Calculated properties

formula & method & remark & result \\
\hline
Ta3Si–a-Al2O3 interface & r2SCAN meta-GGA & a learned potential made the glass & Φm,vac (separated metal slab) 3.957 eV; unrelaxed work of adhesion 1.922 J m⁻² \\
largely disordered Sr3Nb–a-HfSiO4 interface, interfacial oxygen 7 nm⁻² & r2SCAN meta-GGA & a learned potential made the glass & Φm,vac (separated metal slab) 2.708 eV \\
crystalline MoScN2–a-HfO2 interface, interfacial oxygen 7 nm⁻² & r2SCAN meta-GGA & a learned potential made the glass & Φm,vac (separated metal slab) 5.147 eV \\
crystalline HfZrN2–a-HfO2 interface, interfacial oxygen 7 nm⁻² & r2SCAN meta-GGA & a learned potential made the glass & Φm,vac (separated metal slab) 5.329 eV \\
Ru3Ga–a-ZrO2 interface & r2SCAN meta-GGA & a learned potential made the glass & Φm,vac (separated metal slab) 4.481 eV; unrelaxed work of adhesion 1.525 J m⁻² \\
Zr3Ti on amorphous ZrO2 & r2SCAN meta-GGA & a learned potential made the glass & Φm,vac (separated metal slab) 3.48 eV; unrelaxed work of adhesion 4.30 J m⁻² \\
Ba3Ir–a-Al2O3 interface & r2SCAN meta-GGA & a learned potential made the glass & Φm,vac (separated metal slab) 2.291 eV \\
crystalline W3Ir–a-HfO2 interface, interfacial oxygen 7 nm⁻² & r2SCAN meta-GGA & a learned potential made the glass & Φm,vac (separated metal slab) 5.498 eV; unrelaxed work of adhesion 2.027 J m⁻² \\
largely disordered Pt3Sr–a-Al2O3 interface, interfacial oxygen 7 nm⁻² & r2SCAN meta-GGA & a learned potential made the glass & Φm,vac (separated metal slab) 2.594 eV \\
BaOs–a-HfO2 interface & r2SCAN meta-GGA & a learned potential made the glass & Φm,vac (separated metal slab) 2.232 eV; unrelaxed work of adhesion 2.006 J m⁻² \\
GaY–a-HfO2 interface & r2SCAN meta-GGA & a learned potential made the glass & Φm,vac (separated metal slab) 2.921 eV; unrelaxed work of adhesion 3.147 J m⁻² \\
NbTi–a-Al2O3 interface & r2SCAN meta-GGA & a learned potential made the glass & Φm,vac (separated metal slab) 3.711 eV; unrelaxed work of adhesion 3.471 J m⁻² \\